Simulation summary

Task: estimate the rMS-RPBEl result for the (10-10) surface of Zr3RuRh2 in P-3m1 (4.0 Å film) (remark: doubtful: it includes the strain energy of another functional's geometry).
Answer: surface formation energy 1.9 J m⁻²

Task: estimate the DFT-r2SCAN result for a (01-12)-oriented La2Zn17 surface in R-3m, rhombohedral (a half-occupied layer of Zn termination above La).
Answer: surface formation energy 1.3 J m⁻²

Task: estimate the DFT-r2SCAN result for a (011)-oriented IrGe surface in Pnma, orthorhombic.
Answer: surface formation energy 1.4 J m⁻²

Q: What does DFT-r2SCAN give for the (20-21) surface of BaAu5 in P6/mmm?
A: The surface formation energy is 0.7 J m⁻².

Task: estimate the DFT-r2SCAN result for a (010)-oriented TmNiB4 surface in Pbam, orthorhombic (2 B termination above Tm).
Answer: surface formation energy 2.9 J m⁻²

Q: What does DFT-r2SCAN give for a (010)-oriented Ba3BiO6 surface in P2_1/c, monoclinic (O termination above O and BaO)?
A: The surface formation energy is 0.5 J m⁻².

Task: estimate the DFT-r2SCAN result for the (001) surface of Sc8RhPd2 in C2/m (ending in Sc over ScPd).
Answer: surface formation energy 1.5 J m⁻²

Q: What does DFT-r2SCAN give for a (104)-oriented Sc4AuAl3 surface in P4/mmm, tetragonal?
A: The surface formation energy is 1.2 J m⁻².

Task: estimate the DFT-r2SCAN result for a (01-15)-oriented Ni3Ir2 surface in R-3m, rhombohedral (Ni3Ir2 termination above Ni3Ir2).
Answer: surface formation energy 2.2 J m⁻²

Q: What does r2SCAN+rVV10 give for the (01-12) surface of Li3Sc5Se8 in R-3m?
A: The surface formation energy is 0.6 J m⁻².

Q: What does DFT-r2SCAN give for a (21-30)-oriented hexagonal diamond elemental silicon surface?
A: The surface formation energy is 1.4 J m⁻².
In the lab, Si (Fd-3m) shows a surface energy of 1.24 J/m² (single crystal, solid-vapour).

Task: estimate the r2SCAN+rVV10 result for a (102)-oriented RbNi4As3 surface in P4/mmm, tetragonal (spin-paired calculation).
Answer: surface formation energy 0.7 J m⁻²

Q: What does DFT-PBEsol give for the (100) surface of TiV3 in P4/nmm (7.5 Å film)?
A: The surface formation energy is 2.4 J m⁻².

Task: estimate the DFT-r2SCAN result for a (120)-oriented Ca2ScAlO5 surface in Pnma, orthorhombic.
Answer: surface formation energy 1.5 J m⁻²

Task: estimate the DFT-r2SCAN result for a (01-12)-oriented BaMg2(PO4)2 surface in R-3, rhombohedral (O termination above Mg, O and O).
Answer: surface formation energy 0.8 J m⁻²

Q: What does DFT-r2SCAN give for the (011) surface of LaPO4 in P21/c (ending in O over O and La)?
A: The surface formation energy is 0.6 J m⁻².

Task: estimate the DFT-r2SCAN result for a (111)-oriented tau-Zr2Ni21B6 surface (spin-paired calculation).
Answer: surface formation energy 2.4 J m⁻²

Q: What does DFT-r2SCAN give for the (001) surface of La3BiO7 in Cmcm (ending in half a plane of LaBi over 2 O)?
A: The surface formation energy is 1.0 J m⁻².

Task: estimate the DFT-r2SCAN result for a (001)-oriented CuAlSnS4 surface in Imma, orthorhombic.
Answer: surface formation energy 0.5 J m⁻²

Task: estimate the DFT-r2SCAN result for a (110)-oriented HoTl surface in Pm-3m, cubic.
Answer: surface formation energy 0.8 J m⁻²

Task: estimate the DFT-r2SCAN result for a (0001)-oriented SrSbO3 surface in R-3, rhombohedral.
Answer: surface formation energy 0.2 J m⁻²

Q: What does MACE-MPA-0 (machine-learned potential) give for a (11-20)-oriented CsNaPH surface in P3m1, trigonal (10.2 Å thick film)?
A: The surface formation energy is 0.3 J m⁻².

Q: What does vdW-DF-C09 give for a (0001)-oriented Ca2IrZn6 surface in P-3m1, trigonal (17.9 Å thick film) (remark: doubtful: it includes the strain energy of another functional's geometry)?
A: The surface formation energy is 1.4 J m⁻².

Task: estimate the r2SCAN+rVV10 result for the (114) surface of AgAl3As2Te2 in P-4m2 (ending in AlAsTe over AgAl).
Answer: surface formation energy 0.7 J m⁻²

Task: estimate the r2SCAN+rVV10 result for a (001)-oriented Ti3ZnN surface in Cmcm, orthorhombic.
Answer: surface formation energy 2.4 J m⁻²

Task: estimate the DFT-r2SCAN result for a (021)-oriented CuSi2N3 surface in Cc, monoclinic (remark: may be polar).
Answer: surface formation energy 2.2 J m⁻²

Task: estimate the r2SCAN+rVV10 result for a (110)-oriented antifluorite rubidium(I) oxide surface in Fm-3m, cubic (Rb2O termination above Rb2O).
Answer: surface formation energy 0.4 J m⁻²

Task: estimate the DFT-r2SCAN result for a (11-20)-oriented CeAl2Ge2 surface in P-3m1, trigonal (8.5 Å thick film) (remark: doubtful: it includes the strain energy of another functional's geometry).
Answer: surface formation energy 1.0 J m⁻²

Q: What does DFT-r2SCAN give for a (10-10)-oriented InNb6Te3Se5 surface in P-6, hexagonal?
A: The surface formation energy is 0.6 J m⁻².

Q: What does DFT-PBEsol give for a (100)-oriented TiNbMoCo surface in Imm2, orthorhombic (9.6 Å thick film)?
A: The surface formation energy is 2.8 J m⁻².

Q: What does DFT-r2SCAN give for a (01-15)-oriented Li2AgIn2 surface in R-3m, rhombohedral?
A: The surface formation energy is 0.6 J m⁻².

Task: estimate the MACE-MPA-0 (machine-learned potential) result for the (11-20) surface of TiNbMo2N4 in P-6m2 (7.1 Å film).
Answer: surface formation energy 2.0 J m⁻²